Calculated properties

Formula, Symmetry, Case, Theory, Remark, Result
BaTaO₂N (barium tantalum oxynitride), P4mm, -, r2SCAN meta-GGA, -, rigidity modulus 86.5 GPa; Young's modulus E 212 GPa; Poisson ratio 0.23; ρ 8.48 g/cm^3; K 103 GPa; AU 2.0
GaAgCaF₆, P-31c, -, r2SCAN meta-GGA, -, formation energy from the elements -2.93 eV per atom
TlKRbCl₃, P2₁/m, -, HSE06 hybrid DFT, -, "computed Eg^dir 4.17 eV; computed band-gap energy (incl. SOC) 3.89 eV; computed direct gap Eg,dir with spin-orbit coupling included 4.01 eV"
In₃Ba, Cmcm, -, r2SCAN meta-GGA, -, atomic volume 30.9 Å^3/atom
MnAg₂SbSe₄, Pmn2₁, -, r2SCAN+rVV10, -, incompressibility 44 GPa
Cs₂O₂ (cesium peroxide), Immm, -, r2SCAN+rVV10, -, elastic constant C44 0.8 GPa; elastic constant C55 4.7 GPa; elastic constant C66 10.0 GPa
PaPm₃Cs₃S₈, R-3m, -, r2SCAN+rVV10, 4f levels left out, E above hull 8 meV atom⁻¹; ρ 4.55 g/cm^3; net non-4f magnetic moment 1 μB per formula unit; E_form (SOC) -2.088 eV per atom
HfZr12Zn3, P4/mmm, -, r2SCAN meta-GGA, -, N(EF) with SOC 0.89 per eV per atom; cohesive energy including spin-orbit coupling 4.92 eV per atom
SrAs₂O₆, P-31m, native O interstitial, r2SCAN with HSE06 band edges, -, trap level Et − Ev (2+/+) 1.07 eV; trap depth Ec − Et (2+/+) 4.52 eV; trap level Et − Ev (+/0) 1.73 eV; trap depth Ec − Et (+/0) 3.86 eV; trap level Et − Ev (0/2-) 4.36 eV; trap depth Ec − Et (0/2-) 1.24 eV
Ca3NbPd12, P4/mmm, -, r2SCAN meta-GGA, -, average Bader volume per Ca atom 11.3 Å³; average Bader volume per Nb atom 12.7 Å³; average Bader volume per Pd atom 18.2 Å³
TiHfSe₂Te₂, P3m1, on the lattice of HfZrSe2Te2, rVV10, -, mean density of states in a window of roughly ±0.2 eV centred on EF 0.365 states/eV per atom
TaNbC2, R-3m, -, r2SCAN meta-GGA, -, rigidity modulus 224 GPa; Young's modulus E 547 GPa